Calculated properties

## Hf₆CN (space group P312)
DFT (PBEsol) results
conventional cell volume: 138.3 Å³
number of atoms in the cell: 8
volume per atom: 17.29 Å³

## HfTaSi (space group P4/nmm)
r2SCAN+SOC results
unit cell volume: 106.1 Å³
number of formula units Z: 2

## Ge2LaNbO6 (space group R3)
r2SCAN+rVV10 results
volume of the conventional unit cell (hexagonal axes): 421.5 Å³
number of atoms in the cell: 30
volume per atom: 14.05 Å³

## Ru₅Co₃ (space group P3m1)
DFT (r2SCAN) results
remark: doubtful
unit-cell volume (Z = 1): 101.2 Å³

## Sc₃C₂ (space group P3̄m1)
DFT (LDA) results
cell volume: 77.20 Å³
number of formula units Z: 1

## Sr6AsP2At3 (space group C2/c)
PET-MAD-S 1.6 (machine-learned potential) results
cell volume V: 1786 Å³
number of formula units Z: 4

## Pb₃SnF₁₀ (space group Pmmm)
PET-MAD-S 1.6 (machine-learned potential) results
cell volume (Z = 1): 194.4 Å³
volume per atom: 13.88 Å³

## Ga₂SeS (space group P3m1)
PBE+D3(BJ) results
unit cell volume: 183.0 Å³
number of formula units Z: 2
volume per atom: 22.88 Å³